Computed values

* HfCu2 [P6/mmm, #191]: HSE06 calculated band-gap energy 0.00 eV
* a-Ge12Se88: r²SCAN+rVV10 (remark: a learned potential made the glass) average Z*(Ge) 2.31 e, average Z*(Se) -0.32 e
* LiCoPaO4 [Imma, #74]: r²SCAN+U energy separation to the next valence band of the same spin 0.00 eV
* AlCrIrO6 [P42nm, #102]: r²SCAN+U shifted to the HSE06 gap calculated onset energy in excess of the band gap Eg 0.11 eV, direct absorption onset at α = 10 μm⁻¹ 0.94 eV, α_dir(589 nm) 39 per μm, photovoltaic efficiency limit of a 0.5 μm film from direct optical transitions 20.6 %
* V2P2O7 [C2/m]: r²SCAN+U single-crystal elastic constant C44 108 GPa, single-crystal elastic constant C55 92.2 GPa, single-crystal elastic constant C66 57.7 GPa, single-crystal elastic constant C15 -20.7 GPa, single-crystal elastic constant C25 39.1 GPa, single-crystal elastic constant C35 15.8 GPa
* UH4C8O6 [P-1, #2]: r²SCAN+rVV10 number of electrons in occupied 6d states per U atom 1.7, occupied U 6d band centre relative to the VBM -3.92 eV, number of electrons in occupied 5f states per U atom 2.6, occupied U 5f band centre relative to the VBM -2.05 eV, number of electrons in occupied 1s states per H atom 0.7, occupied H 1s band centre relative to the VBM -5.11 eV
* SmCoAsO [P4/nmm, #129]: r2SCAN Fermi-level DOS projected onto Sm 5d orbitals (per eV per Sm atom) 0.097, Fermi-level DOS projected onto Co 3d orbitals (per eV per Co atom) 0.49, Fermi-level DOS projected onto As 4s orbitals (per eV per As atom) 0.006, Fermi-level DOS projected onto As 4p orbitals (per eV per As atom) 0.26, Fermi-level DOS projected onto O 2p orbitals (per eV per O atom) 0.028
* Y2Pt9Cu [P4/mmm, #123]: r2SCAN ε2^inter(3 eV) 15, ε2^inter(5 eV) 9.3